Computed values

| Formula | Symmetry | Method | Result |
|---|---|---|---|
| BiInS | C2/m, no. 12 | vdW-DF3-opt2 | volume of the unit cell (12 atoms) 352.4 Å³ |
| Sn | Fm-3m | LDA | volume of the unit cell (4 atoms) 103.3 Å³ |
| ZnZr6N4 | Cmcm | r2SCAN | volume of the unit cell (44 atoms) 628.3 Å³ |
| CsAg₂Bi | R-3m, no. 166 | r2SCAN | volume of the unit cell (hexagonal axes) 431.0 Å³; number of formula units Z 3; volume per atom 35.92 Å³ |
| Hf₃ReSi₃ | Cmcm, no. 63 | r2SCAN | volume of the unit cell 466.2 Å³; number of formula units Z 4; volume per atom 16.65 Å³ |
| V₂Al₅Zn | Cmmm, no. 65 | r2SCAN | volume of the unit cell 230.2 Å³; number of formula units Z 2 |
| Rb₂AuF | R-3m, no. 166 | WC | volume of the unit cell (hexagonal axes, Z = 3) 350.7 Å³ |
| Y₂HfC₂ | P-3m1, no. 164 | r2SCAN+D4 | volume of the unit cell 91.20 Å³; number of formula units Z 1; volume per atom 18.24 Å³ |
| Ta₂SiC | P6₃/mmc, no. 194 | r2SCAN | volume of the unit cell 109.8 Å³; number of atoms in the cell 8; volume per atom 13.72 Å³ |
| PtGe₄ | P4/nbm, no. 125 | r2SCAN | volume of the unit cell 179.0 Å³; number of atoms in the cell 10 |
| V5Ge3 | I4/mcm | r2SCAN | volume of the unit cell (32 atoms) 443.2 Å³ |
| CsSrRu4As4 | P4/nmm | r2SCAN | volume of the unit cell (20 atoms) 445.0 Å³; volume per atom 22.25 Å³ |
| defect chalcopyrite CdIn₂Te₄ | I-4, no. 82 | AM05 | volume of the unit cell (Z = 2) 490.0 Å³ |
| BiSbTeSe₂ | R3m, no. 160 | r2SCAN | volume of the unit cell (hexagonal axes) 467.6 Å³; number of formula units Z 3 |
| CoPtF6 | R-3 | r2SCAN+U | volume of the unit cell (hexagonal axes, 24 atoms) 295.9 Å³ |
| defect chalcopyrite CdAl₂S₄ | - | PBEsol | volume of the unit cell 309.6 Å³; number of formula units Z 2 |
| CuCd₄As₃ | P-6m2, no. 187 | SCAN | volume of the unit cell (8 atoms) 175.3 Å³; volume per atom 21.91 Å³ |
| VNiAl₂ | P4/mmm, no. 123 | r2SCAN | volume of the unit cell (4 atoms) 52.64 Å³ |
| Zr₈Au | I4/mmm, no. 139 | r2SCAN | volume of the unit cell (18 atoms) 401.6 Å³ |
| Sr₂ZnMoO₆ | Fm-3m, no. 225 | PET-OMat-S (machine-learned potential) | volume of the unit cell 515.2 Å³; number of atoms in the cell 40 |
| Sr₃PtAu₃ | C2/m, no. 12 | r2SCAN | volume of the unit cell 770.6 Å³; number of atoms in the cell 28 |
| Ru₃Zr₂N₅ | R-3m, no. 166 | LDA | volume of the unit cell (hexagonal axes, Z = 3) 300.4 Å³; volume per atom 10.01 Å³ |
| La₂CuRhO₆ | P-1, no. 2 | r2SCAN+U | volume of the unit cell 123.0 Å³; number of atoms in the cell 10 |
| C₁₆H₁₂N₄S₂ | P-1, no. 2 | r2SCAN+rVV10 | volume of the unit cell (Z = 2) 704.5 Å³ |
| PdAsS | P2₁3, no. 198 | r2SCAN | volume of the unit cell (12 atoms) 215.2 Å³ |
| InAl₂N₃ | Cmc2₁, no. 36 | PET-OMAD-S+D3(BJ) (machine-learned potential) | volume of the unit cell 281.2 Å³; number of atoms in the cell 24 |
| CsRbAu₂Te₂Se₄ | C2, no. 5 | PBEsol | volume of the unit cell (20 atoms) 620.9 Å³ |
| C₃Si | P-4m2, no. 115 | RPBE | volume of the unit cell 32.92 Å³; number of formula units Z 1 |
| WSSe | P-3m1, no. 164 | PBE+D3(BJ) | volume of the unit cell (Z = 2) 111.7 Å³ |
| half-Heusler DyPtSb | - | PBE | volume of the unit cell 289.2 Å³; number of atoms in the cell 12; volume per atom 24.10 Å³ |
| CaGa₂P₂ | P6₃/mmc, no. 194 | PET-MAD-S 1.6+D3(BJ) (machine-learned potential) | volume of the unit cell (Z = 2) 205.7 Å³ |
| WPt₃In₂ | P4/mmm, no. 123 | PET-OMat-S (machine-learned potential) | volume of the unit cell (Z = 1) 103.5 Å³; volume per atom 17.25 Å³ |